Computed values

Crystal, Space group, Theory, E_f [eV per atom], experiment
Cs2SbBr5, I4mm, r2SCAN+rVV10, -1.41, Cs2SbBr5 (phase not stated): formation enthalpy = -264.5 kcal/mol (298 K)
Ba2AlAsO6, Fm-3m, r²SCAN, -2.53, -